Simulation summary

LDA predicts that Ba2ZrSnO6 in I4/m has a conventional cell volume (Z = 2) of 279.7 Å³ and a volume per atom of 13.99 Å³. r2SCAN+rVV10 predicts that BGa<sub>2</sub>InN<sub>4</sub> in No. 156 has a conventional cell volume (Z = 1) of 82.59 Å³. r²SCAN predicts that AuCaNiSi<sub>2</sub> in No. 119 has a conventional cell volume of 169.6 Å³ and a number of formula units Z of 2. PBEsol+D3(BJ) predicts that SrSnO3 in Cmcm has a conventional cell volume of 257.6 Å³ and a number of atoms in the cell of 20.